DFT results

Ca2RhZn2 (Immm) / r²SCAN / shear modulus 18.7 GPa / Young modulus 50.3 GPa / Poisson ratio (ν) 0.35 / density 4.87 g/cm3 / bulk modulus (K) 52.1 GPa / universal anisotropy index A^U 4.9
Li2MgBr4 (Cmmm), +1.5% shear strain between [100] and [001] / rVV10 / computed minimum direct band gap 4.225 eV
PbGe15O32 (Cmmm) / r²SCAN / average volume per atom 9.6 Å³/atom
Cu2ZnSiTe2Se2 (C2), mobile holes (h⁺) / HSE06+SOC / Seebeck coefficient S at T = 600 K and doping concentration 1e+18 cm⁻³ 571 μV K⁻¹ / Seebeck coefficient S at T = 600 K and doping concentration 1e+19 cm⁻³ 376 μV K⁻¹ / Seebeck coefficient S at T = 600 K and doping concentration 1e+20 cm⁻³ 201 μV K⁻¹ / Seebeck coefficient S at T = 600 K and doping concentration 1e+21 cm⁻³ 91 μV K⁻¹
CsNdTe2 (R-3m) / r²SCAN / density 5.24 g/cm3 / energy relative to the most stable decomposition products -93 meV per atom
Cs5Nb2S4Cl9 (Immm) / r²SCAN+SOC / intrinsic thermopower at 900 K 317 μV K⁻¹
ZnGaAl (P3m1) / r²SCAN / line resistivity at 8 nm linewidth and 300 K (square cross-section, r2SCAN) 11.0 μΩ·cm
KHgUCl6 (P-31c) / r²SCAN+rVV10 / net magnetic moment μ 0.00 μB per atom
La3CuAl3Ge2 (P-62m) / r²SCAN / zz component of the Ge electric-field-gradient tensor in its principal axis system -13.9 ×10²¹ V/m² / ηQ(Ge) 0.00 / Ge NQCC (absolute value) 66.0 MHz / highest NQR transition frequency for Ge 11.0 MHz
Cs3Ba2PaS6 (C2/m) / r²SCAN+rVV10 / zz component of the Ba electric-field-gradient tensor in its principal axis system 8.34 ×10²¹ V/m² / ηQ(Ba) 0.15 / Ba NQCC (absolute value) 47.6 MHz / highest NQR transition frequency for Ba 23.9 MHz / zz component of the Pa electric-field-gradient tensor in its principal axis system 3.99 ×10²¹ V/m² / ηQ(Pa) 0.32
Hf2Ta4Al3C3 (C2/c) / r²SCAN / Ta–C nearest-neighbor distance 2.16 Å / Hf–C nearest-neighbor distance 2.27 Å / Ta–Al nearest-neighbor distance 2.85 Å
Na2Lu2B2TeO10 (P21/c) / r²SCAN / shear modulus 52.1 GPa / Young modulus 136 GPa / Poisson ratio (ν) 0.30 / density 5.91 g/cm3 / bulk modulus (K) 114 GPa / universal anisotropy index A^U 0.51
AgIr4S8 (C2/m) / r²SCAN / shear modulus 53.7 GPa / Young modulus 140 GPa / Poisson ratio (ν) 0.31 / density 8.24 g/cm3 / bulk modulus (K) 118 GPa / universal anisotropy index A^U 0.43
CaLaCrTiO6 (Pc) / r²SCAN+U and HSE06 / ε_inf 4.95 / ε_ion 22.9 / index of refraction (n) 2.23 / n_max − n_min 0.009 / normal-incidence reflectance below the band gap 0.144 / optical polarizability 15.6 Å³ per formula unit
glassy hafnium-oxygen (33.3 at.% Hf and 66.7 at.% O), O-site vacancy / HSE (remark: this method missed its lab check; a learned potential made the glass; only 4 of 12 sites gave a value) / standard deviation over sites of the vertical charge transition level above the VBM, charge 0 to -1 0.27 eV
Na2TlCl5 (Cmcm) / HSE / computed E_gap 2.64 eV
HfAuAl (P-6m2), neutral Al-site vacancy, calculated in a cell of 36 atoms / SCAN+rVV10 (remark: doubtful) / density of electronic states g(E) within roughly 0.4 eV on either side of the Fermi level 0.510 states/eV per atom
ScHfRh (P4/nmm) / r²SCAN / ε2 at 0.5 eV excluding the intraband (Drude) term 64 / ε2 at 0.75 eV excluding the intraband (Drude) term 39 / ε2 at 1 eV excluding the intraband (Drude) term 30 / ε2 at 1.25 eV excluding the intraband (Drude) term 24 / ε2 at 1.5 eV excluding the intraband (Drude) term 21 / ε2 at 2 eV excluding the intraband (Drude) term 19
TaCr2Si6 (C222) / r²SCAN / average volume per atom 12.7 Å³/atom
LiBeN (P2_1/c), interstitial Li, under the most favorable growth conditions for the defect / r²SCAN with HSE06 band edges (remark: further charges may be stable) / formation energy (charge +1, Fermi level at VBM) -1.09 eV
K2Mn(SeO4)2·2H2O (P-1) / r²SCAN+U / hull distance 0.0 meV per atom / density 3.10 g/cm3; vs experiment: K2Mn(SeO4)2(H2O)2 (phase not stated): density = 3.07 g/cm³
Mg2ZnAs2 (P3m1), start: HSE06 / G0W0 from HSE06 with spin-orbit coupling / computed E_gap 1.45 eV
Rh4IrAl5 (P4/mmm) / r²SCAN / ε2 at 3 eV excluding the intraband (Drude) term 12 / ε2 at 5 eV excluding the intraband (Drude) term 5.5
MAX-phase Ti2AlN(0001)/hexagonal CdSe(0001)A / r²SCAN+rVV10 with HSE06 band edges (remark: this method failed a lab check: a barrier's change between two metals on one substrate) / electron barrier height 0.0322 eV / hole barrier height 1.43 eV